First-principles data

r2SCAN+rVV10 with HSE06 band edges gives R-3m RbLuS2(10-11) on P63/mmc MoTe2(0001), fit 2 a VBO (film − the substrate) of -0.411 eV and a CBO (film − the substrate) of 1.61 eV.
r2SCAN+rVV10 with HSE06 band edges predicts that a film of Cu2CdGeSe4 (001) on SnF4 (001) has a VBO (film − the substrate) of 5.05 eV and a CBO (film − the substrate) of 0.34 eV.
r2SCAN+rVV10 with HSE06 band edges predicts that R-3m TlBiS2(0001) on P-3m1 ZrS2(0001) has a VBO (film − the substrate) of 1.65 eV and a CBO (film − the substrate) of 0.375 eV.
HSE gives a film of AlGaAs2 (112) [zincblende (110)] on InGaP2 (100) [zincblende (110)], lattice match 4 (remark: not checked against measurements) a VBO (film − the substrate) of 0.11 eV and a CBO (film − the substrate) of 0.08 eV.
r2SCAN+rVV10 with HSE06 band edges gives a film of ScAlO3 (100) on In2O3 (110) a VBO (film − the substrate) of -0.260 eV and a CBO (film − the substrate) of 3.67 eV.
r2SCAN+rVV10 with HSE06 band edges gives R-3m KLuS2(10-14) on I-42d CuInSe2(110) a VBO (film − the substrate) of -1.06 eV and a CBO (film − the substrate) of 1.48 eV.
r2SCAN+rVV10 with HSE06 band edges gives R-3m Sr3V2O8(0001) on R-3c Ga2O3(01-12) a VBO (film − the substrate) of -0.32 eV and a CBO (film − the substrate) of 0.28 eV.
r2SCAN+rVV10 with HSE06 band edges gives a film of RbTmS2 (10-14) on WSe2 (0001) (remark: 4f levels left out) a VBO (film − the substrate) of -0.174 eV and a CBO (film − the substrate) of 1.59 eV.
r2SCAN+rVV10 with HSE06 band edges gives a film of SrSnO3 (010) on AlInP2 (001) [zincblende (100)], lattice match 3 a VBO (film − the substrate) of -1.92 eV and a CBO (film − the substrate) of -0.533 eV.
r2SCAN+rVV10 with HSE06 band edges gives a film of GeSb2Te4 (0001) on WS2 (0001) a VBO (film − the substrate) of 0.809 eV.
r2SCAN+rVV10 with HSE06 band edges gives P-3m1 BaMg2Sb2(0001) on P4mm BaTiO3(100), fit 2 a VBO (film − the substrate) of 3.20 eV and a CBO (film − the substrate) of 1.08 eV.
r2SCAN+rVV10 with HSE06 band edges predicts that a film of GaSb (100) on cubic CdSe (100), lattice match 3 has a VBO (film − the substrate) of 1.14 eV.
r2SCAN+rVV10 with HSE06 band edges predicts that a film of CaF2 (110) on orthorhombic BaTiO3 (010) has a VBO (film − the substrate) of -2.81 eV and a CBO (film − the substrate) of 3.17 eV.
r2SCAN+rVV10 with HSE06 band edges gives Fm-3m ZrO2(110) on R-3c RhF3(10-14) a VBO (film − the substrate) of -0.16 eV and a CBO (film − the substrate) of 1.63 eV.
r2SCAN+rVV10 with HSE06 band edges predicts that Fm-3m BaS(100) on Pnnm OsSb2(110) has a VBO (film − the substrate) of -0.734 eV and a CBO (film − the substrate) of 1.45 eV.
r2SCAN+rVV10 with HSE06 band edges gives a film of Nb2O5 (100) on Rb2O (111) a VBO (film − the substrate) of -3.26 eV and a CBO (film − the substrate) of -1.90 eV.
r2SCAN+rVV10 with HSE06 band edges gives a film of MgB7 (001) on TiS2 (0001) a VBO (film − the substrate) of -0.93 eV and a CBO (film − the substrate) of 0.60 eV.
r2SCAN+rVV10 with HSE06 band edges predicts that a film of tetragonal ZrO2 (100) on CaWO4 (001), lattice match 2 has a VBO (film − the substrate) of 1.02 eV and a CBO (film − the substrate) of 1.13 eV.
r2SCAN+rVV10 with HSE06 band edges predicts that a film of cubic GeTe (111) on hexagonal CdSe (10-10) has a VBO (film − the substrate) of 1.60 eV and a CBO (film − the substrate) of 0.43 eV.
r2SCAN+rVV10 with HSE06 band edges predicts that a film of Sr3Sn2O7 (100) on InGaP2 (001) [zincblende (100)] has a VBO (film − the substrate) of -2.62 eV and a CBO (film − the substrate) of -0.27 eV.
r2SCAN+rVV10 with HSE06 band edges predicts that a film of PbO (100) on Li2O (111) has a VBO (film − the substrate) of -0.145 eV and a CBO (film − the substrate) of -3.91 eV.
r2SCAN+rVV10 with HSE06 band edges gives a film of AlP (110) on BiAlO3 (11-20) a VBO (film − the substrate) of 1.89 eV.
r2SCAN+rVV10 with HSE06 band edges predicts that a film of WO3 (001) on GeAsSe (001) has a VBO (film − the substrate) of -2.11 eV and a CBO (film − the substrate) of -2.72 eV.
r2SCAN+rVV10 with HSE06 band edges gives a film of Ba5Ta4O15 (0001) on K3As (0001) a VBO (film − the substrate) of -3.88 eV and a CBO (film − the substrate) of -0.258 eV.